First-principles data

We ran r²SCAN on Ta2Pt9Al (space group P4/mmm) and found that its conventional cell volume is 184.6 Å³, its number of atoms in the cell is 12 and its volume per atom is 15.38 Å³.

When SrCa3Se4 (space group Cmmm) is calculated with r2SCAN+rVV10, the conventional cell volume is 431.0 Å³ and the number of atoms in the cell is 16.

We ran GGA-PBE on titanium cobalt silicide (Ti3CoSi8) (space group Pm-3m, no. 221) and found that its conventional cell volume is 199.2 Å³, its number of atoms in the cell is 12 and its volume per atom is 16.60 Å³.

When rock salt scandium(III) nitride is calculated with r²SCAN, the conventional cell volume (Z = 4) is 91.04 Å³ and the volume per atom is 11.38 Å³.

We ran mBEEF on Sn4Se5S3 (space group Cm) and found that its conventional cell volume (24 atoms) is 629.1 Å³.

When PbSWO6 (space group P3, no. 143) is calculated with rMS-RPBEl, the conventional cell volume is 143.1 Å³ and the number of formula units Z is 1.

When scandium aluminum nitride (ScAlN2) (space group P3m1, no. 156) is calculated with GGA-PBEsol, the conventional cell volume is 48.87 Å³ and the number of formula units Z is 1.

When Pd3Ge4 (space group R-3m) is calculated with r²SCAN, the conventional cell volume (hexagonal axes) is 365.3 Å³ and the number of atoms in the cell is 21.

We ran r²SCAN on half-Heusler HfCoBi (space group F-43m, no. 216) and found that its conventional cell volume (12 atoms) is 232.7 Å³ and its volume per atom is 19.39 Å³.

When AlNi (space group C2/m) is calculated with GGA-PBE, the conventional cell volume (20 atoms) is 260.1 Å³.

We ran AFQMC on CdTe (cadmium(II) telluride) and found that its conventional cell volume (8 atoms) is 274.7 Å³ and its volume per atom is 34.34 Å³.

When lutetium indium gallium nitride (LuInGa2N4) (space group P3m1, no. 156) is calculated with LDA, the conventional cell volume is 106.3 Å³ and the number of atoms in the cell is 8.

When ordered Hf0.5Zr0.5O2 (space group Pban, no. 50) is calculated with GGA-PBE, the conventional cell volume is 135.3 Å³ and the number of atoms in the cell is 12.

When the La-Pd-Al compound La3Pd6Al2 (space group Im-3m, no. 229) is calculated with r²SCAN, the conventional cell volume is 906.0 Å³ and the number of atoms in the cell is 44.

When the Ti-Ir compound Ti3Ir (space group P4/mmm, no. 123) is calculated with r²SCAN, the conventional cell volume (Z = 1) is 61.77 Å³ and the volume per atom is 15.44 Å³.

When Pb2Cd4SSe5 (space group P3m1) is calculated with HSE, the conventional cell volume is 376.7 Å³ and the number of atoms in the cell is 12.